compound; symmetry; case; method; frequency at 50% cumulative lattice thermal conductivity for 100 nm grains [cm⁻¹]; frequency at 90% cumulative lattice thermal conductivity for 100 nm grains [cm⁻¹]
Ca2CoNbO6; P21/c; at 300 K; r2SCAN+U; 100; 313